Simulation summary

- GaAl3O6 (space group R-3), Ga 2p3/2 core level: HSE VBM-referenced binding energy (BE) 1111.81 eV
- PdCoNi4 (space group Pmmm): r²SCAN DOS within ~0.2 eV of EF 1.097 states/eV per atom, spin polarization around the Fermi energy -74.44 %, largest single-site spin moment (m_max) 2.017 μB
- KCoAu3(CN)6 (space group P312): r²SCAN shear modulus μ 11.5 GPa, modulus of elasticity 31.1 GPa, Poisson ratio (ν) 0.35, ρ_calc 4.50 g cm⁻³, incompressibility K 18.0 GPa, Ranganathan–Ostoja-Starzewski anisotropy index 12 [measured: density = 4.48 g/cm³ (trigonal, single crystal, measured density)]
- Hg2ZnSTe2 (space group I-4m2): PET-MAD-S 1.6 (machine-learned potential) formation energy from the elements -0.33 eV per atom
- hexagonal lutetium(10-10)/orthorhombic silver thiophosphate (110) interface: r²SCAN+rVV10 smallest cross-interface atomic separation 2.53 angstrom, potential step due to the interface dipole -1.11 eV
- V12PdGa3 (space group Pmmm): r²SCAN DOS at the Fermi level 1.05 per eV per atom
- Ca2CdIBr5 (space group Cm), +2.4% [010] uniaxial strain: HSE06+D3(BJ) wavenumber of the lowest-lying optical phonon at the Brillouin zone centre (negative if imaginary) 30.30 cm^-1
- C19H16ClNO3 (space group P21): r²SCAN+rVV10 electron DOS mass mde 14 m0, effective density of states for electrons at T = 300 K 1.4e+21 cm⁻³, ΔE to next CB 0.00 eV, hole effective mass 27 m0, hole density-of-states effective mass 15 m0, effective density of states in the valence band at 300 K 1.5e+21 cm⁻³